{"compound": "Sr2Sc2Si2O", "space_group": "I4/mmm", "method": "DFT (r2SCAN)", "sunlight absorbed by an opaque piece [%]": 59, "daylight through a 10 nm film [%]": 38, "width of hyperbolic range [eV]": 0.00, "mean interband ε2 from 800 to 2500 nm": 14}
{"compound": "Zr2Te3", "space_group": "P21/m", "method": "r2SCAN+rVV10", "sunlight absorbed by an opaque piece [%]": 58, "daylight through a 10 nm film [%]": 42, "width of hyperbolic range [eV]": 0.00, "mean interband ε2 from 800 to 2500 nm": 24}
{"compound": "Cu2SnS3", "space_group": "Cc", "method": "DFT (r2SCAN)", "sunlight absorbed by an opaque piece [%]": 70, "daylight through a 10 nm film [%]": 60, "width of hyperbolic range [eV]": 0.00, "mean interband ε2 from 800 to 2500 nm": 6.7}
{"compound": "Sc2CSe", "space_group": "R-3m", "method": "DFT (r2SCAN)", "sunlight absorbed by an opaque piece [%]": 63, "daylight through a 10 nm film [%]": 35, "width of hyperbolic range [eV]": 0.00, "mean interband ε2 from 800 to 2500 nm": 3.6}